DFT results

α-potassium bifluoride in #140
functional: SCAN
unit cell volume (Z = 4): 208.0 Å³

YFeSiO$_5$ in #15
functional: DFT (r2SCAN)
unit cell volume (32 atoms): 360.6 Å³